With r2SCAN, we obtain for As2KMg3PZn (space group Pmm2, #25) (remark: doubtful) a hole mass (harmonic mean over directions) of 0.640 m_e.
With r2SCAN, we obtain for Fe2CoCuN (iron cobalt copper nitride) (space group P4/mmm, #123) a resistivity times mean free path along worst axis of 15.4 ×10⁻¹⁶ Ω m² and a spin polarisation of current of 5 %.
Calculations on C2/m AlNbO4(20-1) on P3221 SiO2(10-10) with r2SCAN+rVV10 yield a shortest distance across of 1.63 Å.
With r2SCAN, we obtain for BaSnO3 (barium tin oxide) (space group P63/mmc, #194) an energy of formation of -2.44 eV per atom.
Calculations on crystalline MoYC2 on an a-ZrO2 substrate with r2SCAN (remark: a learned potential made the glass) yield a work function of the parted electrode of 3.571 eV and a unrelaxed work of separation of 3.386 J/m².
Calculations on Mn2Pt2O7 (space group Fd-3m) (at 600 K) with r2SCAN+U yield a median free path (heat carriers) of 18 nm, a median speed (heat carriers) of 3.4 km/s and a median lifetime (heat carriers) of 4.2 ps.
With HSE06, we obtain for YRh2NiB (yttrium rhodium nickel boride) (space group P4/mmm, #123) a lowest optical phonon at the zone centre (negative if imaginary) of 112.5 cm⁻¹.
Calculations on Cs2SrSn2Se4 (cesium strontium tin selenide) (space group C2/m, #12) with r2SCAN+rVV10 yield an energy above hull of 11 meV/atom, a cohesive energy of 3.63 eV/atom, a density of 4.87 g/cm³ and a formation energy with spin-orbit coupling of -1.270 eV/atom.
With r2SCAN+rVV10, we obtain for N2O3 (space group P212121, #19) an electron density of states mass of 10 m_e, an effective density of conduction states at 300 K of 8.5e+20 per cm³, a distance to the next conduction band of 0.00 eV, a hole mass of 5.6 m_e, a hole density of states mass of 9.1 m_e and an effective density of valence states at 300 K of 6.9e+20 per cm³.
Calculations on a substitutionally disordered alloy of AlxGa1−xN (x = 0.367) (space group P63mc, #186) with r2SCAN yield a mixing energy of 3.8 meV/atom, an interaction parameter of 0.033 eV per shared site, a density of 5.13 g/cm³ and a volume above Vegard's law of 0.0 %.
With r2SCAN+U, we obtain for double perovskite Dy2MnNiO6 (temp. 600 K) a lattice thermal conductivity (a) of 3.4 W/(m K), a lattice thermal conductivity (b) of 3.5 W/(m K) and a lattice thermal conductivity (c) of 3.6 W/(m K).
Calculations on the Na-Zn-Bi compound NaZnBi6 (space group Amm2, #38) with r2SCAN yield an energy of formation of 0.00 eV per atom.